crystal	symmetry	system	functional	remark	hole eff. mass (directional harmonic avg.) [mₑ]	elastic strain energy [meV per atom]	mean biaxial stress (tension positive) [GPa]
TiSnPtS6	R3	+2% biaxial strain in the (0001) plane	r2SCAN+D3(BJ)	doubtful: the cells may differ in a second way, such as a distortion that only some of them made, so their differences needn't come from the stated change	0.879	7.644	2.840